* Co2CaO4 (space group Pnma): r2SCAN meta-GGA volume 9.3 A^3/atom
* β-chromium phosphate: PBEsol+U ε_inf 4.11, lattice contribution to the permittivity ε_latt 4.06, refractive index (RI) 2.03, optical birefringence 0.050, reflectance R (hν < Eg) 0.115, αe 7.52 Å³ per formula unit